Calculated properties

| Formula | Space group | Functional | Result |
|---|---|---|---|
| tungsten triselenide | Pm-3m | PET-MAD-S 1.6 (machine-learned potential) | unit cell volume 116.9 Å³; number of atoms in the cell 4; volume per atom 29.22 Å³ |
| In2GeSTe2 | P3m1 | r2SCAN meta-GGA | volume of the conventional unit cell (6 atoms) 164.2 Å³ |
| monoclinic magnesium nickel hydride | - | r2SCAN meta-GGA | unit cell volume (56 atoms) 533.7 Å³ |
| Ta4TiHf | F-43m | DFT (PBEsol) | cell volume 453.8 Å³; number of formula units Z 4 |